PBEsol run on Nb8Si (I4/mmm) finished: unit cell volume (18 atoms) = 306.3 Å³, volume per atom = 17.02 Å³
SevenNet-l3i5 (machine-learned potential) run on CaCd2ZnO4 (P3m1, no. 156) finished: volume of the conventional unit cell = 128.8 Å³, number of formula units Z = 1
PET-OMat-S (machine-learned potential) run on HfTi (C2) finished: unit cell volume = 239.6 Å³, number of formula units Z = 6
r2SCAN+rVV10+SOC run on Lu2TeS (R-3m, no. 166) finished: unit cell volume (hexagonal axes) = 273.1 Å³, number of formula units Z = 3, volume per atom = 22.76 Å³
HSE06 run on TiV2WN4 (P3m1, no. 156) finished: unit cell volume = 72.47 Å³, number of atoms in the cell = 8
AM05 run on AgTe3 (R3m, no. 160) finished: unit cell volume (hexagonal axes) = 329.7 Å³, number of atoms in the cell = 12
PET-OMat-S (machine-learned potential) run on LaMo5 (P4/mmm, no. 123) finished: volume of the unit cell (Z = 1) = 109.7 Å³
r2SCAN run on Hf2Fe7 (C2/m, no. 12) finished: volume of the conventional unit cell = 246.8 Å³, number of atoms in the cell = 18, volume per atom = 13.71 Å³
rSCAN run on B2 AlRu (Pm-3m, no. 221) finished: unit cell volume = 26.57 Å³, number of atoms in the cell = 2, volume per atom = 13.29 Å³
r2SCAN run on VBe4 (I4/mmm) finished: cell volume (Z = 2) = 90.30 Å³, volume per atom = 9.030 Å³
r2SCAN run on Cd5HgS5Se (Cm, no. 8) finished: cell volume (24 atoms) = 627.3 Å³
LDA run on Ni2Cl3Br (C2/m, no. 12) finished: unit-cell volume = 463.2 Å³, number of atoms in the cell = 24
r2SCAN+rVV10 run on Li(NH3)BH4 (P212121, no. 19) finished: conventional cell volume = 347.6 Å³, number of formula units Z = 4
r2SCAN run on TiNiIn2 (Cmcm) finished: unit cell volume = 286.6 Å³, number of atoms in the cell = 16
r2SCAN+D3(BJ) run on W4Se3S3Te2 (P1, no. 1) finished: unit cell volume = 250.0 Å³, number of atoms in the cell = 12
r2SCAN run on KSH (P21/m) finished: conventional cell volume (6 atoms) = 138.8 Å³, volume per atom = 23.14 Å³